First-principles data

r²SCAN+U predicts that lead cobalt vanadium oxide (PbCo2V2O8) (space group I4_1cd) has an elastic constant (C11) of 155 GPa, an elastic constant (C12) of 57.5 GPa, an elastic constant (C13) of 60.7 GPa, an elastic constant (C33) of 144 GPa, an elastic constant (C44) of 48.0 GPa and an elastic constant (C66) of 46.7 GPa.

r²SCAN+rVV10 gives K3RhCl6 (space group P21/c) an elastic constant (C44) of 13.8 GPa, an elastic constant (C55) of 11.9 GPa, an elastic constant (C66) of 11.9 GPa, an elastic constant (C15) of 0.5 GPa, an elastic constant (C25) of 0.0 GPa and an elastic constant (C35) of 0.3 GPa.

r²SCAN+rVV10 gives C10H14ClMnN5O5 (space group P-1) an elastic constant (C45) of 0.5 GPa, an elastic constant (C46) of 1.1 GPa and an elastic constant (C56) of 1.2 GPa.

r2SCAN gives Ca9F14O2 (space group P-3) an elastic constant (C15) of -4.1 GPa.

r²SCAN+U predicts that magnesium chromium vanadium oxide (Mg2CrV3O8) (space group R-3) has an elastic constant (C11) of 289 GPa, an elastic constant (C12) of 134 GPa, an elastic constant (C13) of 119 GPa, an elastic constant (C33) of 294 GPa, an elastic constant (C44) of 61.3 GPa and an elastic constant (C14) of 17.8 GPa.

r2SCAN gives Y2Pd5Au5 intermetallic (space group C2/m) an elastic constant (C11) of 170 GPa, an elastic constant (C12) of 129 GPa, an elastic constant (C13) of 118 GPa, an elastic constant (C22) of 178 GPa, an elastic constant (C23) of 116 GPa and an elastic constant (C33) of 178 GPa.

r²SCAN+rVV10 gives PSTe2Y4 (space group P2/m) an elastic constant (C46) of 23.6 GPa.

r²SCAN+rVV10 gives KTlGeSe2S (space group C2/m) an elastic constant (C44) of 6.5 GPa, an elastic constant (C55) of 13.5 GPa, an elastic constant (C66) of 3.2 GPa, an elastic constant (C15) of 7.3 GPa, an elastic constant (C25) of 0.2 GPa and an elastic constant (C35) of -2.2 GPa.

r²SCAN+U gives AgCoPdO4 (space group Imma) an elastic constant (C44) of 60.0 GPa, an elastic constant (C55) of 49.9 GPa and an elastic constant (C66) of 31.7 GPa.

r²SCAN+U predicts that O7Si2V2 (space group P-1) has an elastic constant (C44) of 75.2 GPa, an elastic constant (C55) of 96.3 GPa, an elastic constant (C66) of 102 GPa, an elastic constant (C14) of 1.4 GPa, an elastic constant (C15) of -3.3 GPa and an elastic constant (C16) of 0.5 GPa.

r2SCAN gives Sc5CoGa2 intermetallic (space group Pbam) an elastic constant (C11) of 109 GPa, an elastic constant (C12) of 42.6 GPa, an elastic constant (C13) of 63.9 GPa, an elastic constant (C22) of 141 GPa, an elastic constant (C23) of 55.2 GPa and an elastic constant (C33) of 129 GPa.

r2SCAN predicts that ABW-type AlO4RbSi has an elastic constant (C11) of 57.2 GPa, an elastic constant (C12) of 29.4 GPa, an elastic constant (C13) of 40.3 GPa, an elastic constant (C22) of 95.8 GPa, an elastic constant (C23) of 21.4 GPa and an elastic constant (C33) of 118 GPa.

r2SCAN gives Sr7Pt3 intermetallic (space group Pnma) an elastic constant (C11) of 56.2 GPa, an elastic constant (C12) of 19.8 GPa, an elastic constant (C13) of 24.5 GPa, an elastic constant (C22) of 42.2 GPa, an elastic constant (C23) of 17.8 GPa and an elastic constant (C33) of 49.2 GPa.

r2SCAN gives lithium lead oxide (Li8PbO6) (space group R-3) an elastic constant (C15) of -24.2 GPa.

r²SCAN+rVV10 gives H5NO10P3Sm (space group P-1) an elastic constant (C44) of 28.2 GPa, an elastic constant (C55) of 29.3 GPa, an elastic constant (C66) of 31.6 GPa, an elastic constant (C14) of 6.6 GPa, an elastic constant (C15) of -7.0 GPa and an elastic constant (C16) of -4.8 GPa.

r²SCAN+rVV10 predicts that C12H12Br2CdN2 (space group C2/c) has an elastic constant (C11) of 17.9 GPa, an elastic constant (C12) of 8.7 GPa, an elastic constant (C13) of 13.9 GPa, an elastic constant (C22) of 37.8 GPa, an elastic constant (C23) of 6.5 GPa and an elastic constant (C33) of 18.3 GPa.

r²SCAN+U gives NiO8S2 (space group R3) an elastic constant (C15) of 2.1 GPa.

r2SCAN predicts that Ca4ScZn5 intermetallic (space group P4/mmm) has an elastic constant (C11) of 65.4 GPa, an elastic constant (C12) of 33.3 GPa, an elastic constant (C13) of 30.3 GPa, an elastic constant (C33) of 66.0 GPa, an elastic constant (C44) of 38.3 GPa and an elastic constant (C66) of 41.3 GPa.

r2SCAN predicts that BaCa(HPO4)2 (space group P21/c) has an elastic constant (C44) of 34.0 GPa, an elastic constant (C55) of 29.3 GPa, an elastic constant (C66) of 33.9 GPa, an elastic constant (C15) of -8.0 GPa, an elastic constant (C25) of 2.2 GPa and an elastic constant (C35) of 1.5 GPa.

r²SCAN+U gives BCrF6In (space group P1) an elastic constant (C11) of 30.0 GPa, an elastic constant (C12) of 17.6 GPa, an elastic constant (C13) of 10.8 GPa, an elastic constant (C22) of 34.4 GPa, an elastic constant (C23) of 4.7 GPa and an elastic constant (C33) of 19.9 GPa.

r2SCAN predicts that copper indium zirconium selenide (CuInZrSe3) (space group Cmcm) has an elastic constant (C44) of 5.9 GPa, an elastic constant (C55) of 29.0 GPa and an elastic constant (C66) of 22.9 GPa.

r2SCAN gives HoCd (space group Pm-3m) an elastic constant (C11) of 85.6 GPa, an elastic constant (C12) of 53.8 GPa and an elastic constant (C44) of 47.9 GPa.

r²SCAN+rVV10 and r²SCAN gives Bi3InS6 (space group Cmc21) an elastic constant (C11) of 91.3 GPa, an elastic constant (C12) of 30.0 GPa, an elastic constant (C13) of 53.2 GPa, an elastic constant (C22) of 87.7 GPa, an elastic constant (C23) of 41.5 GPa and an elastic constant (C33) of 108 GPa.

r2SCAN predicts that LaAu2Al3 (space group C2/m) has an elastic constant (C11) of 184 GPa, an elastic constant (C12) of 67.5 GPa, an elastic constant (C13) of 60.6 GPa, an elastic constant (C22) of 174 GPa, an elastic constant (C23) of 78.4 GPa and an elastic constant (C33) of 159 GPa.

r2SCAN gives Zr6PtZn5 intermetallic (space group Immm) an elastic constant (C44) of 57.1 GPa, an elastic constant (C55) of 20.5 GPa and an elastic constant (C66) of 59.0 GPa.

r2SCAN gives pyrite-type SiP2 (space group Pa-3) an elastic constant (C11) of 216 GPa, an elastic constant (C12) of 72.0 GPa and an elastic constant (C44) of 103 GPa.

r²SCAN+rVV10 gives As3GeSi2 (space group C2/m) an elastic constant (C44) of 25.4 GPa, an elastic constant (C55) of 21.0 GPa, an elastic constant (C66) of 27.4 GPa, an elastic constant (C15) of 14.2 GPa, an elastic constant (C25) of 8.0 GPa and an elastic constant (C35) of 21.0 GPa.

r²SCAN+rVV10 gives F5GeSb (space group P1) an elastic constant (C44) of 9.1 GPa, an elastic constant (C55) of 12.4 GPa, an elastic constant (C66) of 13.3 GPa, an elastic constant (C14) of -0.2 GPa, an elastic constant (C15) of -1.0 GPa and an elastic constant (C16) of -0.3 GPa.

r2SCAN gives CaSi2B2O8 (space group P-1) an elastic constant (C11) of 351 GPa, an elastic constant (C12) of 141 GPa, an elastic constant (C13) of 56.9 GPa, an elastic constant (C22) of 344 GPa, an elastic constant (C23) of 84.6 GPa and an elastic constant (C33) of 314 GPa.

r2SCAN gives V4FeRu3 intermetallic (space group Pmmm) an elastic constant (C44) of 57.9 GPa, an elastic constant (C55) of 107 GPa and an elastic constant (C66) of 103 GPa.

r²SCAN+rVV10 gives C12H16NiO2S8 (space group P-1) an elastic constant (C45) of -1.5 GPa, an elastic constant (C46) of 4.5 GPa and an elastic constant (C56) of -0.8 GPa.

r²SCAN+rVV10 predicts that Ag2GeIn2Se6 (space group Cc) has an elastic constant (C11) of 60.2 GPa, an elastic constant (C12) of 28.3 GPa, an elastic constant (C13) of 18.1 GPa, an elastic constant (C22) of 50.6 GPa, an elastic constant (C23) of 25.4 GPa and an elastic constant (C33) of 60.3 GPa.